Calculated properties

| Compound | Symmetry | Method | Remark | Result |
|---|---|---|---|---|
| Zn2AuAlS4 | R-3m | r2SCAN | - | net magnetic moment 0.00 μB/formula unit |
| Sc3CrO6 | R-3 | r²SCANh | the magnetic order is undecided | magnetic moment 0.00 μB per formula unit |
| Hg3BeSe4 | I-42m | r2SCAN | - | net moment 0.00 μB per formula unit |
| LiNbO3 | Fmm2 | r2SCAN | - | total magnetic moment per formula unit 0.00 μB |
| V3Mn2Fe | P4/mmm | r2SCAN | - | total magnetic moment 1.17 μB per formula unit |
| rhombohedral Ba3(AsO4)2 | R-3m | HSE06 | - | net moment 0.00 μB per formula unit |
| trigonal intermetallic Fe8MnNi | P3m1 | PBEsol | another spin order may be lower | total magnetic moment 0.83 μB/formula unit |
| Na2Ni3O5 | P-1 | r²SCAN+U | - | total magnetic moment 0.00 μB per formula unit |
| tetragonal intermetallic Hf2Al | I4/mcm | r2SCAN | - | total magnetic moment 0.00 μB/formula unit |
| monoclinic In2Ga2ZnCuO8 | Pm | LDA | another spin order may be lower | net moment 1.01 μB/formula unit |
| ZrTiCr4 | F-43m | r2SCAN | - | magnetic moment per formula unit 0.00 μB |
| rhombohedral indium molybdenum fluoride (InMoF6) | R-3 | r²SCAN+U | the magnetic order is undecided | magnetic moment 3.00 μB per formula unit |